Crystal; Space group; System; Method; Remark; Result
Rb2PdF3Br; Amm2; on the lattice of K2PdF3Br; AM05; -; calculated smallest direct gap 1.026 eV
LuY7O12; I212121; -; r2SCAN meta-GGA; -; "hole mass (along a) 2.3 m_e; hole mass (along b) 7.9 m_e; hole mass (along c) 9.1 m_e"
Hg2CuTi-type Mn2NiAl; -; -; r2SCAN meta-GGA; -; "plasma frequency 3.94 eV; rms Fermi velocity 3.98 ×10⁵ m/s; resistivity times mean free path 13.2 ×10⁻¹⁶ Ω m²; spin polarisation of current -58 %"
P-4m2 AlInAs2(112) [zincblende (110)] on P-4m2 InGaAs2(100) [zincblende (110)], fit 4; -; -; r2SCAN+rVV10 with HSE06 band edges; not checked against measurements; "valence offset (film less substrate) -0.30 eV; conduction offset (film less substrate) 0.53 eV"
Sn2MnSe3S3; Cm; -; r2SCAN+rVV10; -; largest spin moment on one atom 3.357 μB
K2ZnGe2O6; C2221; -; r2SCAN meta-GGA; -; "elastic constant (C11) 52.8 GPa; elastic constant (C12) 30.9 GPa; elastic constant (C13) 36.0 GPa; elastic constant (C22) 94.2 GPa; elastic constant (C23) 35.2 GPa; elastic constant (C33) 120 GPa"
TlLaTeS; R-3m; -; r2SCAN+rVV10; -; "field gradient Vzz (Tl) -3.46 ×10²¹ V/m²; field gradient's asymmetry (Tl) 0.00; field gradient Vzz (La) 4.06 ×10²¹ V/m²; field gradient's asymmetry (La) 0.00; quadrupole coupling size (La) 20.2 MHz; highest NQR line (La) 4.34 MHz"
Cr(O2)F4; P-1; -; r2SCAN+rVV10; -; hole mass (at 4° from [111]) 4.0 m_e
HfGe2–AlGaAs2(001) interface; -; -; r2SCAN with HSE06 band edges; "this method failed a lab check: a barrier's change between two contacts on one III–V crystal; this method failed a lab check: a barrier's change between two nitrides or other such compounds on Si or Ge"; "electron barrier 0.99 eV; hole barrier 0.75 eV"
Mg30CoTiO32; P4/mmm; -; HSE06 hybrid DFT; -; "sizes of the largest moments within atomic spheres (Co) 1.87 μB; sizes of the largest moments within atomic spheres (Ti) 0.68 μB"
Sm2Cu(SO4)2(TeO3)2; P-1; -; r2SCAN meta-GGA; -; "elastic constant (C24) -1.3 GPa; elastic constant (C25) -6.7 GPa; elastic constant (C26) -0.4 GPa; elastic constant (C34) 0.7 GPa; elastic constant (C35) -5.0 GPa; elastic constant (C36) 13.2 GPa"
Y2CuZn3Ga4; P-4m2; -; r2SCAN meta-GGA; -; volume 17.6 Å³ per atom